{"formula": "tetragonal gallium aluminum phosphide GaAl₂P₃", "sg": "I4̄m2", "case": "-1% biaxial strain in the (001) plane", "xc": "PBEsol+D3(BJ)", "strain energy [meV/atom]": 1.685, "mean in-plane stress σ_∥ (positive = tensile) [GPa]": -1.348}
{"formula": "monoclinic Cs(NH₃)OH", "sg": "P2₁/c", "xc": "r²SCAN+rVV10", "electron band mass [mₑ]": 0.42}
{"formula": "YNi4Al", "sg": "Cmmm", "xc": "r2SCAN", "electrical resistivity along the a axis at 300 K [μΩ·cm]": 13, "resistivity ρ_b at T = 300 K [μΩ·cm]": 14, "electrical resistivity along the c axis at 300 K [μΩ·cm]": 12}
{"formula": "cubic SrTcO₃", "xc": "r2SCAN", "E above hull [meV/atom]": 10, "cohesive energy of the solid [eV atom⁻¹]": 5.73, "D_calc [g/cc]": 6.24}